DFT results

formula; symmetry; case; functional; Sommerfeld coefficient γ [mJ/(mol K²)]
CoZrSi; Pnma; -; PBEsol+DMFT; 5.658
CrMn2Al; P4/mmm; (110) surface, 6.0 Å film; PBEsol+DMFT; 36.832